First-principles data

* AuV3C2 (P63/mmc, #194): r²SCAN energy above the convex hull 48 meV per atom, energy of cohesion 5.93 eV/atom, D(EF) 0.82 per eV per atom, unrenormalised electronic heat capacity coefficient 11.52 mJ/(mol K²), crystallographic density Dx 9.15 g/cm3, ΔHf (incl. SOC) -0.493 eV/atom
* RhNi3Y2As4 (P-4m2, #115): r²SCAN energy above the convex hull 72 meV per atom, energy of cohesion 4.78 eV/atom, D(EF) 0.41 per eV per atom, unrenormalised electronic heat capacity coefficient 9.8 mJ/(mol K²), crystallographic density Dx 7.69 g/cm3
* BaAu3Sn4 (P4/mmm): r²SCAN energy above the convex hull 37 meV per atom, energy of cohesion 3.57 eV/atom, D(EF) 0.37 per eV per atom, unrenormalised electronic heat capacity coefficient 6.96 mJ/(mol K²), crystallographic density Dx 9.68 g/cm3, ΔHf (incl. SOC) -0.411 eV/atom
* RhRu2Ta (P4/mmm, #123): r²SCAN energy above the convex hull 40 meV per atom, energy of cohesion 6.85 eV/atom, D(EF) 0.93 per eV per atom, unrenormalised electronic heat capacity coefficient 8.72 mJ/(mol K²), crystallographic density Dx 13.94 g/cm3, ΔHf (incl. SOC) -0.357 eV/atom
* Co2ZrP2 (P-3m1, #164): PBEsol+DMFT γ 13.970 mJ/(mol K²)
* C7H5CuN3O2 (Pnma): r²SCAN+rVV10 constant-volume heat capacity (Cv, 50 K) 45 J/(mol K), constant-volume heat capacity (Cv, 100 K) 90 J/(mol K), constant-volume heat capacity (Cv, 200 K) 148 J/(mol K), constant-volume heat capacity (Cv, 298 K) 196 J/(mol K), constant-volume heat capacity (Cv, 600 K) 302 J/(mol K), constant-volume heat capacity (Cv, 1000 K) 367 J/(mol K)
* Cd4ZnSe5 (R3m): r²SCAN+rVV10 constant-volume heat capacity (Cv, 50 K) 106 J/(mol K), constant-volume heat capacity (Cv, 100 K) 183 J/(mol K), constant-volume heat capacity (Cv, 200 K) 229 J/(mol K), constant-volume heat capacity (Cv, 298 K) 240 J/(mol K), constant-volume heat capacity (Cv, 600 K) 247 J/(mol K), constant-volume heat capacity (Cv, 1000 K) 249 J/(mol K)
* ZnAlON (Pmc21): r²SCAN equilibrium volume at 300 K 11.13 Å³ per atom, density ρ at T = 300 K 4.56 g/cm3, bulk modulus without zero-point or thermal effects 172 GPa, bulk modulus (0 K) 167 GPa, bulk modulus (300 K) 166 GPa, constant-pressure heat capacity at 300 K 70.4 J/(mol K)